Simulation summary

stannite Cu2ZnGeSe4 (#121), +5.4% [001]/[100] shear strain | BEEF-vdW | lowest optical phonon at the zone centre (negative if imaginary): 57.16 cm⁻¹
CsK2RbAu2P2 (Pm), +2% biaxial strain in the (001) plane, other dimensions held | r2SCAN meta-GGA | lowest optical phonon at the zone centre (negative if imaginary): 32.77 cm⁻¹
NaLi2KI4 (#121) | SevenNet-0 (machine-learned potential) | lowest optical phonon at the zone centre (negative if imaginary): 34.96 cm⁻¹
ZrSe2 (#160), at the lattice parameters of MoSe2 | vdW-DF2 | lowest optical phonon at the zone centre (negative if imaginary): 78.94 cm⁻¹
Li3Te2 (#99) | DFT (PBEsol) | lowest optical phonon at the zone centre (negative if imaginary): 59.13 cm⁻¹
WVTe4 (#187) | rVV10 | lowest optical phonon at the zone centre (negative if imaginary): 21.37 cm⁻¹
Ba2Tl2O5 (#46), +1.2% (001) biaxial strain | r2SCAN meta-GGA | lowest optical phonon at the zone centre (negative if imaginary): -314.1 cm⁻¹
AgZrTa (#67) | r2SCAN meta-GGA | lowest optical phonon at the zone centre (negative if imaginary): 25.10 cm⁻¹
hexagonal WSi2 (#180) | MACE-MPA-0 (machine-learned potential) | lowest optical phonon at the zone centre (negative if imaginary): 121.1 cm⁻¹
eta-AuSn4 (Ccce), +1.6% uniaxial strain along [001] | MACE-MPA-0 (machine-learned potential) | lowest optical phonon at the zone centre (negative if imaginary): 13.54 cm⁻¹
ZrNb3C4 (#221) | SevenNet-0 (machine-learned potential) | lowest optical phonon at the zone centre (negative if imaginary): 46.29 cm⁻¹
Cd2La2CuAgP4 (#8) | r2SCAN meta-GGA | lowest optical phonon at the zone centre (negative if imaginary): 63.76 cm⁻¹
In4GaP2Sb3 (#160), -1% (0001) biaxial strain | SevenNet-l3i5+D3(BJ) (machine-learned potential) | lowest optical phonon at the zone centre (negative if imaginary): 18.50 cm⁻¹
ordered Hg0.5Zn0.5Se (#122), at p = 4.5 GPa | HISS | lowest optical phonon at the zone centre (negative if imaginary): 30.40 cm⁻¹
ZnCdCu4O6 (#25) | r2SCAN meta-GGA | lowest optical phonon at the zone centre (negative if imaginary): 67.90 cm⁻¹
Ga4Sn (#12) | PET-OMat-S (machine-learned potential) (remark: doubtful: it relaxed to a cell whose proportions differ from the given one's by over 8%) | lowest optical phonon at the zone centre (negative if imaginary): 39.65 cm⁻¹
K2HgSiSe4 (#121) | DFT (PBEsol) | lowest optical phonon at the zone centre (negative if imaginary): 37.04 cm⁻¹ | mean electronic relative permittivity: 5.998 | long-wavelength refractive index (mean over directions): 2.449 | birefringence (extraordinary less ordinary index): 0.488
ZnN6 (#14), -1% (001) biaxial strain | rVV10 | lowest optical phonon at the zone centre (negative if imaginary): 32.24 cm⁻¹
Pd2Cd5Au (Cmmm) | HSE06 hybrid DFT | lowest optical phonon at the zone centre (negative if imaginary): 23.15 cm⁻¹
Hf5Pt3 (#115), ε = +3% along [001], all other strain components zero | r2SCAN meta-GGA | lowest optical phonon at the zone centre (negative if imaginary): 52.72 cm⁻¹
CaMgZn2Al (#119) | DFT-LDA | lowest optical phonon at the zone centre (negative if imaginary): 113.7 cm⁻¹
Ba4Zr3O10 (#139) | rigid-ion Morse (force field) | lowest optical phonon at the zone centre (negative if imaginary): 50.62 cm⁻¹
Ba2IrCu (#160), -1.5% (0001) biaxial strain | r2SCAN meta-GGA | lowest optical phonon at the zone centre (negative if imaginary): 56.26 cm⁻¹
ordered Ba0.5Ca0.5N2 (#5), biaxially strained by -3% in the (001) plane, cell otherwise fixed | r2SCAN meta-GGA | lowest optical phonon at the zone centre (negative if imaginary): 133.4 cm⁻¹